Calculated properties

crystal & space group & functional & result \\
\hline
Cl$_6$GePb & P312 & PBE+D3(BJ) & unit cell volume (8 atoms) 242.7 Å³; volume per atom 30.34 Å³ \\
O$_2$Sn & I4$_1$/amd & hybrid DFT (HSE06) & volume of the unit cell (12 atoms) 341.4 Å³; volume per atom 28.45 Å³ \\
CePbSc2O6 & R32 & SevenNet-0 (machine-learned potential) & unit cell volume (hexagonal axes) 405.9 Å³; number of atoms in the cell 30; volume per atom 13.53 Å³ \\
In$_2$MoNbS$_4$ & Pmm2 & rev-vdW-DF2 & unit-cell volume 165.2 Å³; number of atoms in the cell 8 \\
HgPb$_2$SnTe$_4$ & R3m & PET-OMAD-S (machine-learned potential) & unit cell volume (hexagonal axes) 747.5 Å³; number of formula units Z 3 \\
GaTa$_8$ & I4/mmm & hybrid DFT (HSE06) & volume of the conventional unit cell 320.4 Å³; number of atoms in the cell 18 \\
ThCr2Si2-type As$_2$BaCo$_2$ & - & DFT-PBE & conventional cell volume 198.3 Å³; number of atoms in the cell 10 \\
AgCd$_2$IO$_6$ & R3 & DFT (r2SCAN) & cell volume V (hexagonal axes, 30 atoms) 404.1 Å³; volume per atom 13.47 Å³ \\
AlCuNiZr & F-43m & DFT (LDA) & unit-cell volume 221.4 Å³; number of formula units Z 4; volume per atom 13.84 Å³ \\
O$_6$PRa$_2$Y & Fm-3m & PET-MAD-S 1.6 (machine-learned potential) & cell volume (Z = 4) 543.0 Å³ \\
BiClS$_{13}$Ti$_6$ & R-3 & HSE06+D3 & cell volume (hexagonal axes) 2642 Å³; number of atoms in the cell 126 \\
In3GaO6 & Ia-3 & DFT (r2SCAN) & volume of the conventional unit cell 980.8 Å³; number of formula units Z 8 \\